Calculated properties

trigonal Cs3AgSn2Cl9 (P-3m1) | r2SCAN+rVV10 | unit cell volume 456.8 Å³ | number of formula units Z 1 | volume per atom 30.45 Å³
cubic Mg2ScPd (F-43m) | vdW-DF3-opt1 | unit cell volume (Z = 4) 293.7 Å³
tetragonal BeZnSi2Bi4 (I-4) | PBEsol | unit cell volume 454.9 Å³ | number of atoms in the cell 16
tetragonal Be2ZnCdSe4 (I-4) | PBEsol | unit cell volume (16 atoms) 328.6 Å³